First-principles data

optB88-vdW run on 4H-Ag [P63/mmc] finished: conventional cell volume = 70.21 Å³, number of atoms in the cell = 4